DFT results

Formula, Symmetry, Case, Functional, Work function φ [eV]
(011)-oriented SnIn₂PdIr₂Y₃ surface, Amm2, terminated by Sn over Ir, r²SCAN, 4.3
NiPd3Si4, P21/m, "(10-2) surface, no spin", r²SCAN, 4.8